Simulation summary

Compound & Symmetry & System & Functional & Remark & Largest shift of a host atom [Å] \\
\hline
rhombohedral RbLi2InCl6 & #148 & neutral hydrogen at an interstitial site, simulation box of 30 atoms & HSE06 hybrid DFT & - & 1.855 \\
Ca6InO8 & Fm-3m & neutral H interstitial, 30-atom cell & r2SCAN meta-GGA & - & 0.467 \\
GaAl2N2As & P1 & neutral Al vacancy (next to 1 N), 24-atom cell & r2SCAN meta-GGA & - & 0.448 \\
Ge$_{2}$SiC & No. 160 & Si$_{\mathrm{C}}$ (q = 0), 28-atom cell & r2SCAN meta-GGA & - & 0.355 \\
RbMgH$_{2}$F & No. 123 & H$_{\mathrm{i}}$ (q = 0), 40-atom cell & r2SCAN meta-GGA & - & 0.371 \\
LaAgOSe & P4/nmm & neutral La interstitial, 32-atom cell & r2SCAN meta-GGA & doubtful: a label or description may not fit the structure that was computed & 0.978 \\
CaIn$_{2}$SnO$_{6}$ & No. 146 & F$_{\mathrm{i}}$ (q = 0), 30-atom cell & r2SCAN meta-GGA & - & 0.242 \\